DFT results

DFT (r2SCAN) gives TaNbW in C2/m an average partial charge on tantalum by Bader partitioning of 0.35 e, an average partial charge on niobium by Bader partitioning of 0.43 e and an average partial charge on tungsten by Bader partitioning of -0.78 e.